Simulation summary

## ordered HgGe0.5Si0.5P2 (I-4)
r2SCAN shifted to the HSE06 gap results
refractive index at long wavelengths: 3.44
electronic permittivity: 11.9
refractive index at 589 nm: 4.28
birefringence at long wavelengths: 0.042
birefringence at 589 nm: 0.072
onset of direct absorption at 1 per μm: 1.66 eV

## C11H11ClN2O4 (P21)
r2SCAN+rVV10 shifted to the HSE06 gap results
refractive index at long wavelengths: 1.72
electronic permittivity: 2.94
refractive index at 589 nm: 1.75
birefringence at long wavelengths: 0.188
birefringence at 589 nm: 0.207
Abbe number: 33

## TlNpS2F (P21/m)
r2SCAN+rVV10 shifted to the HSE06 gap results
refractive index at long wavelengths: 2.36
electronic permittivity: 5.56
refractive index at 589 nm: 2.63
birefringence at long wavelengths: 0.357
birefringence at 589 nm: 0.579
onset of direct absorption at 1 per μm: 2.22 eV

## NiGaAtO6 (P-31c)
r2SCAN+U shifted to the HSE06 gap results
refractive index at long wavelengths: 2.25
electronic permittivity: 5.06
refractive index at 589 nm: 2.50
birefringence at long wavelengths: 0.077
birefringence at 589 nm: 0.128
onset of direct absorption at 1 per μm: 2.16 eV

## Ba2MgS2Cl2 (I4/mmm)
r2SCAN+rVV10 shifted to the HSE06 gap results
refractive index at long wavelengths: 1.98
electronic permittivity: 3.91
refractive index at 589 nm: 2.03
birefringence at long wavelengths: 0.012
birefringence at 589 nm: 0.010
Abbe number: 25

## KTa5O13 (Pbcm)
r2SCAN shifted to the HSE06 gap results
refractive index at long wavelengths: 2.05
electronic permittivity: 4.21
refractive index at 589 nm: 2.10
birefringence at long wavelengths: 0.038
birefringence at 589 nm: 0.044
Abbe number: 29

## Li2Ni3(P2O7)2 (P21/c)
r2SCAN+U shifted to the HSE06 gap results
refractive index at long wavelengths: 1.67
electronic permittivity: 2.80
refractive index at 589 nm: 1.69
birefringence at long wavelengths: 0.009
birefringence at 589 nm: 0.010
Abbe number: 65

## C3H10HgI3N (P21/c)
r2SCAN+rVV10 shifted to the HSE06 gap results
refractive index at long wavelengths: 1.92
electronic permittivity: 3.68
refractive index at 589 nm: 2.02
birefringence at long wavelengths: 0.151
birefringence at 589 nm: 0.212
Abbe number: 10

## SrMg2Sn2O7 (I4/mmm)
r2SCAN shifted to the HSE06 gap results
refractive index at long wavelengths: 1.84
electronic permittivity: 3.39
refractive index at 589 nm: 1.87
birefringence at long wavelengths: 0.002
birefringence at 589 nm: 0.000
Abbe number: 39

## Sr2YBiO6 (Fm-3m)
r2SCAN shifted to the HSE06 gap results
refractive index at long wavelengths: 1.94
electronic permittivity: 3.76
refractive index at 589 nm: 1.98
Abbe number: 31
onset of direct absorption at 1 per μm: 4.82 eV
calculated onset above band gap: 0.76 eV

## KTlCdSe2 (C2/m)
r2SCAN+rVV10 shifted to the HSE06 gap results
refractive index at long wavelengths: 2.43
electronic permittivity: 5.91
refractive index at 589 nm: 2.70
birefringence at long wavelengths: 0.091
birefringence at 589 nm: 0.216
onset of direct absorption at 1 per μm: 2.31 eV

## FrLiZnS2 (I-4m2)
r2SCAN shifted to the HSE06 gap results
refractive index at long wavelengths: 2.10
electronic permittivity: 4.42
refractive index at 589 nm: 2.18
birefringence at long wavelengths: 0.050
birefringence at 589 nm: 0.058
Abbe number: 19

## LaMgGeF (P4/nmm)
r2SCAN shifted to the HSE06 gap results
refractive index at long wavelengths: 3.86
electronic permittivity: 14.9
refractive index at 589 nm: 3.68
birefringence at long wavelengths: 0.546
birefringence at 589 nm: 2.045
onset of direct absorption at 1 per μm: 0.58 eV

## CsPbI2Br (I4/mcm)
r2SCAN shifted to the HSE06 gap + spin-orbit coupling results
refractive index at long wavelengths: 2.35
electronic permittivity: 5.51
refractive index at 589 nm: 2.68
birefringence at long wavelengths: 0.187
birefringence at 589 nm: 0.303
onset of direct absorption at 1 per μm: 1.09 eV

## KBrF2 (R-3m)
r2SCAN shifted to the HSE06 gap results
refractive index at long wavelengths: 1.53
electronic permittivity: 2.33
refractive index at 589 nm: 1.54
birefringence at long wavelengths: 0.339
birefringence at 589 nm: 0.366
Abbe number: 40

## CaCoHf2N4 (Cmcm)
r2SCAN shifted to the HSE06 gap results
refractive index at long wavelengths: 3.38
electronic permittivity: 11.4
refractive index at 589 nm: 2.95
birefringence at long wavelengths: 0.444
birefringence at 589 nm: 0.706
onset of direct absorption at 1 per μm: 1.47 eV